Computed values

1. tetragonal barium copper tungsten oxide Ba2CuWO6(101) [I4/mmm, No. 139], terminated by a half-occupied layer of Cu over BaO2: r2SCAN Δz of surface Cu (positive away from the slab center) -0.79 Å
2. Pt2Co5NiGe4 [Fmm2]: PBEsol softest optical mode frequency at q = 0 (negative if unstable) 50.12 cm^-1
3. tetragonal Sr2Pd3ZnSn4 intermetallic [P-4m2, No. 115]: r2SCAN volumetric mass density 7.35 g/cc
4. monoclinic RhSiTe [P2_1/c, No. 14]: r²SCAN + spin-orbit coupling (remark: The undoped crystal's own electrons and holes change the coefficient by 10 μV/K or more up to 10¹⁸ per cm³ at 600 K and up to 10¹⁹ at 900 K, and the second set's often at heavier doping and lower temperature too. Those values hang on the gap, and on giving electrons and holes the same relaxation time. r2SCAN usually makes a gap too narrow. HSE06 gives these bands a gap of 0.95 eV) undoped Seebeck coefficient α at room temperature (scattering rate ∝ DOS) -637 μV/K, undoped Seebeck coefficient α at 600 K (scattering rate ∝ DOS) -282 μV/K, undoped Seebeck coefficient α at 900 K (scattering rate ∝ DOS) -118 μV/K
5. As8Te3 [R-3m]: r²SCAN+rVV10 unscreened free-electron (Drude) plasma energy 1.53 eV, minimum Drude plasma frequency over polarization directions 1.28 eV, solar absorptance αs (opaque) 34 %, visible light transmittance of a 10 nm film 9 %, mean imaginary part of the interband dielectric function from 800 to 2500 nm 46
6. monoclinic K4U3O8(AsO4)2 [P2_1/c, No. 14]: r2SCAN E_form -2.59 eV atom⁻¹
7. orthorhombic barium strontium tantalum oxide BaSrTa2O7 [Immm, No. 71], electrons in the conduction band: HSE06 + spin-orbit coupling max. power factor/τ (T = 300 K) 6.2 ×10¹⁰ W/(m K² s), max. power factor/τ (T = 600 K) 18 ×10¹⁰ W/(m K² s), max. power factor/τ (T = 900 K) 29 ×10¹⁰ W/(m K² s)
8. tetragonal TiVNi4Zn2Sb4 [P-42m, No. 111], double counting: fixed, bands: pbesol, kelvin: 600: PBEsol+DMFT at 600 K with a fixed double counting share of the density of states projected onto magnetic ions at the poorer gap edge in dynamical mean-field theory (0 if there is no gap or a wide band sets it) 0.00 %
9. Zr13Ti2 [P-1]: r2SCAN elastic stiffness constant C44 55.9 GPa, elastic stiffness constant C55 52.1 GPa, elastic stiffness constant C66 59.2 GPa, elastic stiffness constant C14 2.4 GPa, elastic stiffness constant C15 -0.8 GPa, elastic stiffness constant C16 -1.3 GPa
10. orthorhombic CdGa2GeAs4 [Pmn2_1, No. 31], wavelength: 850, thickness: 800, diameter: 10, bias: 2.8, gap: HSE06, bands: hse06: a photodiode's simulation (drift-diffusion, with HSE06's gap and carriers and r²SCAN+rVV10's spectrum) photodetector bandwidth 83.28 GHz, photodiode quantum efficiency (QE) at 850 nm 91 %, efficiency-bandwidth product 75.73 GHz, saturation current density J_sat 30093.7 A/cm²
11. SrMg2PtAu [I4mm]: r2SCAN C_abs/V of a small sphere in water (400–700 nm) 28 μm²/μm³, C_abs/V of a small sphere in water (700–1350 nm) 5.9 μm²/μm³
12. tetragonal Y2Rh4Ge3Sb [P-4m2, No. 115]: r2SCAN Y 4d PDOS at EF (states/eV/Y atom) 0.57, Rh 4d PDOS at EF (states/eV/Rh atom) 0.35, Ge 4s PDOS at EF (states/eV/Ge atom) 0.050, Ge 4p PDOS at EF (states/eV/Ge atom) 0.27, Sb 5s PDOS at EF (states/eV/Sb atom) 0.055, Sb 5p PDOS at EF (states/eV/Sb atom) 0.18
13. PbZrS3 [Pnma]: r²SCAN shifted to the HSE06 gap index of refraction for a-polarized light (589 nm) 3.19, refractive index for 589 nm light polarised parallel to the b-axis 3.30, refractive index along the c axis at 589 nm 3.11
14. orthorhombic sodium calcium vanadium oxide NaCaVO4 [Cmcm, No. 63], T = 300 K: r2SCAN 50% quantile of the κL-weighted phonon frequency distribution for a 100 nm grain size 88 cm^-1, 90% quantile of the κL-weighted phonon frequency distribution for a 100 nm grain size 264 cm^-1
15. rhombohedral yttrium indium titanium sulfide Y3In3TiS8 [R-3m, No. 166], T = 300 K: r²SCAN+rVV10 κL along a 0.93 W m⁻¹ K⁻¹, κL,b 0.93 W m⁻¹ K⁻¹, κ_lat (c axis) 0.37 W m⁻¹ K⁻¹
16. orthorhombic rhodium molybdenum oxide RhMoO5 [Pmma, No. 51]: r2SCAN magnetic moment per atom 0.09 μB/atom
17. Cs2RuBr6 [Fm-3m]: OFR2 average volume per atom 32.3 Å^3/atom
18. monoclinic yttrium platinum silicide Y2PtSi [P2_1/m, No. 11]: r²SCAN+SOC density of states within about 0.2 eV of the Fermi energy 0.327 states/eV per atom
19. tetragonal lutetium copper oxide LuCu2O4 [I4_1/a, No. 88]: r²SCAN+U shear modulus μ 77 GPa, Young's modulus of elasticity 202 GPa
20. orthorhombic Zr3NiGe2Si2 [Pmm2, No. 25], 15 GPa: r2SCAN density of states within about 0.2 eV of the Fermi energy 0.341 states/eV per atom
21. Dion–Jacobson layered perovskite RbSr2Ta3O10: r2SCAN E(VB) − E(VB−1) 0.00 eV
22. cubic NbVMn2 intermetallic [Fm-3m, No. 225], at the lattice parameters of NbVMo2: r²SCAN+rVV10 computed energy band gap 0.00 eV
23. hexagonal molybdenum arsenide MoAs [P-6m2, No. 187], uniaxially strained by -3% along [0001]: PBEsol phonon-induced electrical resistivity parallel to the basal plane at room temperature 14.52 μΩ cm, phonon contribution to the c-axis resistivity at room temperature 10.47 μΩ cm, electron-phonon coupling constant λ 0.241, electronic mean free path at room temperature 9.369 nm
24. SrIrAs [I41md]: r2SCAN nearest-neighbour bond length d(Ir–As) 2.41 Å, nearest-neighbour bond length d(Sr–Ir) 3.16 Å